Computed values

Task: estimate the DFT-r2SCAN result for Sr4Cu [I4/m, No. 87].
Answer: resistivity–mean free path product (ρλ) 28.2 ×10⁻¹⁶ Ω m², minimum plasma frequency 2.72 eV, Drude plasma energy (maximum over directions) 2.95 eV, ρλ along the most favorable axis 25.2 ×10⁻¹⁶ Ω m² and bulk resistivity times mean free path along the axis where the product is largest 30.0 ×10⁻¹⁶ Ω m²